According to PBEsol, tetragonal Bi<sub>5</sub>SnIn<sub>2</sub>Ni<sub>4</sub> in P-42m has a unit cell volume (12 atoms) of 265.1 Å³.
According to GFN1-xTB (tight binding), monoclinic SnSi<sub>5</sub> in P2/m has a unit cell volume (12 atoms) of 280.2 Å³ and a volume per atom of 23.35 Å³.
According to SevenNet-l3i5 (machine-learned potential), TiMo3Ga2C2 in P3m1 has a volume of the unit cell (Z = 1) of 108.2 Å³ and a volume per atom of 13.52 Å³.
According to HSE06, tetragonal Ca<sub>2</sub>RbCsP<sub>2</sub> in P4mm has a cell volume V (6 atoms) of 204.5 Å³ and a volume per atom of 34.09 Å³.
According to r2SCAN+rVV10, triclinic C<sub>30</sub>H<sub>34</sub>O<sub>8</sub> in P-1 has a unit cell volume (72 atoms) of 614.2 Å³.
According to r2SCAN+U, triclinic VAs<sub>2</sub>O<sub>6</sub> in P1 has a volume of the conventional unit cell (27 atoms) of 274.9 Å³.
At the PET-OMat-S (machine-learned potential) level, tetragonal Pd<sub>5</sub>TiZr<sub>2</sub> in I4/mmm shows a conventional cell volume (Z = 4) of 549.2 Å³.
At the r2SCAN level, monoclinic W<sub>3</sub>AlN<sub>6</sub> in C2/m shows a unit-cell volume (Z = 4) of 384.4 Å³ and a volume per atom of 9.610 Å³.
At the PET-OMAD-S (machine-learned potential) level, tetragonal ZnRhSr in P4/nmm shows a volume of the conventional unit cell (6 atoms) of 139.1 Å³.
According to r2SCAN+rVV10, Pb2CeS4 in Pbam has a conventional cell volume (Z = 2) of 371.4 Å³ and a volume per atom of 26.53 Å³.
According to r2SCAN, NbV2Rh in P42/mmc has a unit cell volume (Z = 2) of 117.6 Å³.
At the AM05 level, monoclinic SnZnAsSb in Cc shows a unit cell volume of 460.8 Å³ and a number of formula units Z of 4.
According to PET-OMat-S (machine-learned potential), trigonal SiGe<sub>11</sub> in P3m1 has a cell volume V of 282.9 Å³ and a number of atoms in the cell of 12.
According to HSE06, hexagonal CuNiSr<sub>2</sub>As<sub>2</sub> in P-6m2 has a cell volume V of 132.2 Å³ and a number of formula units Z of 1.
According to PBE, monoclinic Bi<sub>2</sub>PbO<sub>4</sub> in C2/c has a volume of the conventional unit cell (28 atoms) of 578.2 Å³ and a volume per atom of 20.65 Å³.
At the PBE level, orthorhombic ZrHf<sub>2</sub>GeO<sub>8</sub> in Amm2 shows a volume of the conventional unit cell of 269.5 Å³ and a number of atoms in the cell of 24.
At the PBEsol level, trigonal ZnAu<sub>6</sub>La<sub>2</sub> in P-3m1 shows a unit cell volume (Z = 1) of 187.4 Å³.
At the r2SCAN+U level, triclinic FeLaPbBaO<sub>6</sub> in P-1 shows a unit cell volume (20 atoms) of 278.6 Å³.
At the PBEsol level, orthorhombic Lu<sub>2</sub>S<sub>3</sub> in Fddd shows a volume of the unit cell of 1861 Å³ and a number of atoms in the cell of 80.
At the LDA level, cubic MnV<sub>2</sub>Ti in Fm-3m shows a cell volume V (Z = 4) of 197.5 Å³.
At the PET-OMat-S (machine-learned potential) level, monoclinic Nb<sub>2</sub>TaN<sub>3</sub> in C2/m shows a cell volume (Z = 4) of 265.9 Å³.
At the rev-vdW-DF2 level, trigonal HfPbNAs in P3m1 shows a volume of the conventional unit cell of 87.55 Å³, a number of atoms in the cell of 4 and a volume per atom of 21.89 Å³.
At the r2SCAN level, orthorhombic NbSi<sub>2</sub> in Fddd shows a unit cell volume of 699.4 Å³ and a number of formula units Z of 16.
According to r2SCAN, MgO in Fm-3m has a volume of the conventional unit cell of 73.84 Å³, a number of atoms in the cell of 8 and a volume per atom of 9.230 Å³.